Simulation summary

TlSe-type In0.5Ga0.5Se [I4/mcm, no. 140] | LDA | volume of the unit cell (16 atoms): 381.4 Å³
CsCl-type MnNi | PET-OMat-S (machine-learned potential) (remark: not the ground state) | unit cell volume: 24.71 Å³ | number of atoms in the cell: 2
TiZr2N [Immm] | r²SCAN+D3(BJ)-ATM | unit-cell volume: 134.1 Å³ | number of formula units Z: 2
rhombohedral ThNi3Pt2 [R3m, no. 160] | r2SCAN | volume of the unit cell (hexagonal axes, 18 atoms): 280.3 Å³
tetragonal Sc4Mg3Pt [P4/mmm, no. 123] | r2SCAN | conventional cell volume (8 atoms): 173.1 Å³
orthorhombic Co3NiV2Si6 [Fmm2, no. 42] | PET-OMat-S (machine-learned potential) | unit cell volume (Z = 4): 631.7 Å³
zinc-blende ZnSe [F-43m] | PBE+D3(BJ) | cell volume V (Z = 4): 180.4 Å³
Ta2Se3S [P3m1] | PBE+D3(BJ) | unit cell volume (6 atoms): 122.3 Å³
cubic ordered CdSe0.75S0.25 [P-43m, no. 215] | Stillinger-Weber (force field) | volume of the unit cell: 215.6 Å³ | number of atoms in the cell: 8
alpha-gallium phosphate | r2SCAN | unit-cell volume (Z = 3): 231.5 Å³
trigonal BaMg2P2 [P-3m1, no. 164] | r2SCAN | cell volume: 125.6 Å³ | number of atoms in the cell: 5 | volume per atom: 25.13 Å³
orthorhombic SrHgO2 [Pnma, no. 62] | r2SCAN | unit cell volume: 253.1 Å³ | number of atoms in the cell: 16
Fe7CoN2 [I4/mmm] | PET-OMat-S (machine-learned potential) | unit-cell volume (20 atoms): 213.4 Å³ | volume per atom: 10.67 Å³
orthorhombic CsCrVF6 [Imma, no. 74] | r2SCAN | unit cell volume: 567.0 Å³ | number of formula units Z: 4
tetragonal ThMgAsN [P4/nmm, no. 129] | r2SCAN | conventional cell volume (Z = 2): 161.4 Å³
tetragonal Fr5AgPoO2 [P4/mmm, no. 123] | r²SCAN+rVV10 | unit-cell volume: 367.6 Å³ | number of atoms in the cell: 9 | volume per atom: 40.84 Å³